First-principles data

## La8Au2Si in C2/m
r2SCAN meta-GGA results
unit-cell volume (22 atoms): 681.3 Å³

## Zr2TaC3 in I4/mmm
PET-MAD-S 1.6 (machine-learned potential) results
unit cell volume (Z = 2): 148.6 Å³
volume per atom: 12.38 Å³

## monoclinic VRh6Ir2 in C2/m, monoclinic
r2SCAN meta-GGA results
conventional cell volume (18 atoms): 247.5 Å³

## hexagonal close-packed Pt
EAM (force field) results
cell volume: 30.15 Å³
number of atoms in the cell: 2

## tetragonal Al2Te3 in I41md, tetragonal
r2SCAN meta-GGA results
unit cell volume (Z = 4): 717.5 Å³

## orthorhombic Ba2Sc2AsP in Imma, orthorhombic
HSE06 hybrid DFT results
unit-cell volume: 788.6 Å³
number of atoms in the cell: 24

## rhombohedral La2NiCdO6 in R-3, rhombohedral
r2SCAN meta-GGA results
conventional cell volume (hexagonal axes): 380.2 Å³
number of formula units Z: 3
volume per atom: 12.67 Å³

## tetragonal GeSb2Se4 in I-4m2, tetragonal
PET-MAD-S 1.6 (machine-learned potential) results
unit cell volume: 368.0 Å³
number of formula units Z: 2

## rhombohedral Cs11Hg4Te4F11 in R3m, rhombohedral
rev-vdW-DF2 results
unit cell volume (hexagonal axes): 2687 Å³
number of formula units Z: 3

## W2Mo in Cmmm
r2SCAN meta-GGA results
unit cell volume: 189.8 Å³
number of formula units Z: 4

## MoMnFeAl in F-43m
HSE12 results
volume of the unit cell: 192.7 Å³
number of atoms in the cell: 16

## Al4TiO8 in C2/m
HSE06 hybrid DFT results
unit-cell volume: 263.4 Å³
number of atoms in the cell: 26